{"compound": "TaCr2LaBa2O8", "space_group": "P4/mmm", "method": "r²SCAN+U", "quadrupole coupling size (La) [MHz]": 18.6, "highest NQR line (La) [MHz]": 3.98, "field gradient Vzz (Cr) [×10²¹ V/m²]": 2.01, "field gradient's asymmetry (Cr)": 0.00, "quadrupole coupling size (Cr) [MHz]": 7.28, "highest NQR line (Cr) [MHz]": 3.64}
{"compound": "ReTiCe2N6", "space_group": "P21/c", "method": "DFT (r2SCAN)", "quadrupole coupling size (Re) [MHz]": 408, "highest NQR line (Re) [MHz]": 121}
{"compound": "Nb5Se4", "space_group": "I4/m", "system": "+2% biaxial strain in the (110) plane", "method": "MACE-MPA-0 (machine-learned potential)", "energy relative to the unstrained cell [meV/atom]": 8.886, "mean in-plane stress, positive in tension [GPa]": 3.639}
{"compound": "Zr2HfS4Se2", "space_group": "Cm", "method": "r²SCAN+D3(BJ)", "volume [Å³/atom]": 24}
{"compound": "V3CrO8", "space_group": "Cm", "method": "r²SCAN+U", "electron mass (along b) [m_e]": 0.93, "electron mass (at 25° from the normal to the ab plane) [m_e]": 6.6, "electron mass (along [10−1]) [m_e]": 26}
{"compound": "KGaThCl6", "space_group": "P-31c", "method": "r²SCAN+rVV10", "calculated least direct gap [eV]": 3.88, "calculated band gap with spin-orbit coupling [eV]": 3.82}
{"compound": "copper gallium diselenide", "space_group": "P3m1", "method": "DFT (r2SCAN)", "states at the Fermi level [per eV per atom]": 0.14}
{"compound": "Sn2Zn2SbP3", "space_group": "C2", "method": "r²SCAN+rVV10", "calculated band gap [eV]": 0.7}
{"compound": "GaIn3La4", "space_group": "P4/mmm", "method": "DFT (r2SCAN)", "field gradient Vzz (Ga) [×10²¹ V/m²]": 0.33, "field gradient's asymmetry (Ga)": 0.00, "quadrupole coupling size (Ga) [MHz]": 1.35, "highest NQR line (Ga) [MHz]": 0.675}
{"compound": "RbVH2P2O6", "space_group": "Cmc21", "system": "at 300 K", "method": "r²SCAN+U", "lattice thermal conductivity [W/(m K)]": 2.2, "isotopically pure lattice thermal conductivity [W/(m K)]": 2.2, "lattice thermal conductivity in 100 nm grains [W/(m K)]": 1.9, "lattice thermal diffusivity [mm²/s]": 1.2, "isochoric heat capacity [MJ/(m³ K)]": 1.91, "heat capacity weighted anharmonic linewidth percent of frequency": 3.9}
{"compound": "monocalcium aluminate", "space_group": "P21", "method": "DFT (r2SCAN)", "electron mass (along b) [m_e]": 0.44, "electron mass (at 10° from [10−1]) [m_e]": 0.45, "electron mass (at 17° from [101]) [m_e]": 0.48}
{"compound": "SnTi2ZrS8", "space_group": "P2/m", "system": "Nb(Sn) defect, 1 in 4", "method": "HSE06+D3(BJ)", "calculated widest gap near the Fermi level [eV]": 0.539, "calculated gap between filled and empty levels [eV]": 0.000}
{"compound": "PdPtGe", "space_group": "P63mc", "method": "DFT-PBEsol", "lowest optical phonon at the zone centre (negative if imaginary) [cm⁻¹]": 79.36, "resistivity from phonons at 300 K (in the basal plane) [μΩ cm]": 7.474, "resistivity from phonons at 300 K (along c) [μΩ cm]": 9.195, "electron-phonon coupling constant λ": 0.247, "electrons' mean free path at 300 K [nm]": 14.71}
{"compound": "Mg2Si5N8", "space_group": "Cc", "method": "DFT (r2SCAN)", "nearest neighbours (Si–N) [Å]": 1.69, "nearest neighbours (Mg–N) [Å]": 2.08}
{"compound": "CaK2H3F", "space_group": "Immm", "system": "+0.5% biaxial strain in the (001) plane", "method": "DFT-PBEsol", "calculated band gap [eV]": 3.1}
{"compound": "CdSiPAs", "space_group": "Cc", "system": "(010)-oriented surface, 8.1 Å film", "method": "DFT-PBEsol", "surface electron affinity [eV]": 4.4}
{"compound": "AlPd2V", "space_group": "Fm-3m", "system": "on the lattice of VNi2Al", "method": "hybrid DFT (HSE06)", "remark": "without LO-TO splitting", "top optical phonon [cm-1]": 380}
{"compound": "Ac3CeRb3O8", "space_group": "R-3m", "method": "r²SCAN shifted to the HSE06 gap", "refractive index at 589 nm (across c)": 1.86, "refractive index at 589 nm (along c)": 1.74}
{"compound": "In2SnSe5", "space_group": "P1", "method": "DFT (r2SCAN)", "remark": "signs depend on the cell's orientation", "second-harmonic coefficient (d11) [pm/V]": -42.6, "second-harmonic coefficient (d31) [pm/V]": -41.6, "second-harmonic coefficient (d13) [pm/V]": 37.1, "second-harmonic coefficient (d16) [pm/V]": 32.4, "second-harmonic coefficient (d23) [pm/V]": 30.6, "second-harmonic coefficient (d22) [pm/V]": -24.2}
{"compound": "Cs2VSeS2", "space_group": "C2/m", "method": "r²SCAN+SOC", "valence spin splitting [meV]": 0.00, "valence spin splitting coefficient α [eV Å]": 0.00, "conduction spin splitting [meV]": 0.00, "conduction spin splitting coefficient α [eV Å]": 0.00}
{"compound": "Ti4Zn3In", "space_group": "P4/mmm", "method": "DFT (r2SCAN)", "plasma frequency [eV]": 4.06, "rms Fermi velocity [×10⁵ m/s]": 5.55, "resistivity times mean free path [×10⁻¹⁶ Ω m²]": 17.3, "lowest plasma frequency [eV]": 2.52, "highest plasma frequency [eV]": 4.64, "resistivity times mean free path along best axis [×10⁻¹⁶ Ω m²]": 12.9}
{"compound": "Bi5Y3O12", "space_group": "I-43m", "method": "DFT (r2SCAN)", "energy above hull [meV/atom]": 0.0, "cohesive energy [eV/atom]": 5.17, "density [g/cm³]": 7.53, "formation energy with spin-orbit coupling [eV/atom]": -2.182}
{"compound": "Ti2WNbSi4", "space_group": "Pmm2", "method": "DFT (r2SCAN)", "volume [Å³/atom]": 15}
{"compound": "Sr2GdOsO6", "space_group": "C2/m", "method": "DFT (r2SCAN)", "net moment [μB/atom]": 0.0}
{"compound": "tungsten trioxide", "space_group": "P-421m", "method": "DFT (r2SCAN)", "energy above hull [meV/atom]": 0.0, "cohesive energy [eV/atom]": 6.43, "density [g/cm³]": 6.90, "formation energy with spin-orbit coupling [eV/atom]": -2.294, "experiment": "WO3 (P21/c): cohesive energy 2439.8 kJ/mol (enthalpy of atomisation at 298.15 K), density 7.16 g/cm³ (specific gravity), formation enthalpy -195.7 kcal/mol (298 K)"}
{"compound": "FeRh2In", "space_group": "Fm-3m", "method": "rMS-RPBEl", "density of states within about 0.2 eV of the Fermi level [states/eV per atom]": 0.943, "mean Fermi velocity [10⁵ m/s]": 1.805, "spin polarisation near the Fermi level [%]": -77.27, "largest spin moment on one atom [μB]": 3.358}
{"compound": "CrFe2Rh", "space_group": "Pmm2", "method": "DFT (r2SCAN)", "net moment [μB/atom]": 0.8}
{"compound": "YLuO3", "space_group": "Ia-3", "system": "random substitutional alloy", "method": "DFT (r2SCAN)", "mean nearest neighbour distances (Y–O) [Å]": 2.28, "mean nearest neighbour distances (Lu–O) [Å]": 2.24}
{"compound": "SnHgAg2Te3S", "space_group": "Cm", "method": "r²SCAN+rVV10", "distance to the next valence band [eV]": 0.00}
{"compound": "glassy Sc2O3", "system": "Ag(i) defect", "method": "hybrid DFT (HSE06)", "remark": "this method missed its lab check; a learned potential made the glass; only 3 of 6 sites gave a value", "standard deviation over sites of the vertical level above valence band (charge +1 to 0) [eV]": 0.10}
{"compound": "zinc oxide", "space_group": "I4/m", "method": "DFT (r2SCAN)", "calculated band gap [eV]": 1.5, "experiment": "ZnO (hexagonal): band gap 3.2 eV (300 K, direct)"}
{"compound": "Mo4Mg3CaO16", "space_group": "C2", "method": "HSE06+BSE", "binding energy of the lowest direct exciton [eV]": 0.968, "energy of the lowest bright exciton [eV]": 3.152, "refractive index at 589 nm with excitons": 2.370}